r2SCAN gives La2Ru2Ga3 (space group P-1) a heat of formation of -0.6 eV/atom.

r²SCAN+D4 predicts that Ba2AuP (space group R3m) has a volume of 36 Å^3/atom.

r2SCAN predicts that GaFeN2 (space group P-4m2) has a volume of 11 Å^3/atom.

r2SCAN gives the Ba(PF6)F (001) surface (space group P-1) (terminated by a half layer of F over F and F) a surface energy σ of 0.2 J m-2.